First-principles data

| compound | space group | theory | remark | result |
|---|---|---|---|---|
| Ge2SnN4 | R3m | r2SCAN meta-GGA | - | volume of the unit cell (hexagonal axes, 42 atoms) 463.2 Å³ |
| cubic CSiO4 | No. 216 | DFT-LDA | - | unit-cell volume (Z = 4) 315.1 Å³ |
| C49 titanium disilicide | No. 63 | HSEsol | - | unit cell volume (Z = 4) 164.6 Å³ |
| Pb3ZnSTe3 | Amm2 | r2SCAN meta-GGA | - | unit cell volume (Z = 2) 520.7 Å³; volume per atom 32.54 Å³ |
| monoclinic NiPd2PtSi2Ge2 | No. 6 | DFT (PBEsol) | - | volume of the unit cell (Z = 1) 116.8 Å³ |
| rhombohedral In2Au3Zr2 | No. 166 | r2SCAN+SOC | - | unit-cell volume (hexagonal axes, 21 atoms) 450.9 Å³ |
| Mo3Au5 | Pmm2 | r2SCAN meta-GGA | - | volume of the unit cell 135.3 Å³; number of atoms in the cell 8 |
| cubic Cd3Nb | No. 221 | DFT (PBEsol) | - | cell volume (4 atoms) 75.73 Å³; volume per atom 18.93 Å³ |
| monoclinic SnIn2Au6 | No. 12 | PET-MAD-S 1.6 (machine-learned potential) | - | conventional cell volume (Z = 2) 363.0 Å³ |
| Cd4Sn3GeAs8 | I-4m2 | r2SCAN meta-GGA | - | cell volume 884.8 Å³; number of formula units Z 2 |
| CdI2-type vanadous chloride | - | PBE+D3(BJ) | not the ground state | unit cell volume (Z = 1) 63.17 Å³ |
| BaLaCuO4 | I4mm | DFT (PBEsol) | - | volume of the unit cell 191.5 Å³; number of atoms in the cell 14; volume per atom 13.68 Å³ |
| cubic CaSr3SO3 | No. 221 | r2SCAN meta-GGA | - | conventional cell volume (Z = 1) 156.9 Å³ |
| orthorhombic MoTaHf2Si2 | No. 26 | r2SCAN meta-GGA | - | volume of the unit cell 203.4 Å³; number of formula units Z 2 |
| matlockite-type strontium fluoride chloride | No. 129 | r2SCAN0 | - | conventional cell volume 117.6 Å³; number of formula units Z 2 |
| L12 Rh3Sc | - | r2SCAN+D3 | - | unit cell volume (Z = 1) 58.24 Å³ |
| Y3Pd2In4 | P-6 | r2SCAN meta-GGA | - | unit cell volume (Z = 1) 205.7 Å³; volume per atom 22.85 Å³ |
| orthorhombic Hf4CN3 | No. 65 | r2SCAN+SOC | - | cell volume V (Z = 2) 188.7 Å³; volume per atom 11.79 Å³ |
| orthorhombic Pb3SnGe4 | No. 38 | DFT (PBE) | - | unit cell volume 521.5 Å³; number of formula units Z 2 |
| Fe5N4 | R3m | r2SCAN meta-GGA | - | unit cell volume (hexagonal axes, Z = 3) 298.1 Å³ |
| monoclinic GaTi6C3 | No. 11 | r2SCAN meta-GGA | - | volume of the conventional unit cell 262.8 Å³; number of atoms in the cell 20 |
| hexagonal AuYS2 | No. 194 | r2SCAN+rVV10 | - | cell volume V 210.2 Å³; number of atoms in the cell 8 |
| orthorhombic Pd8Si | No. 63 | r2SCAN meta-GGA | - | unit cell volume (Z = 4) 530.6 Å³ |
| L10 iron platinum | No. 123 | DFT-LDA | - | unit cell volume 25.97 Å³; number of formula units Z 1 |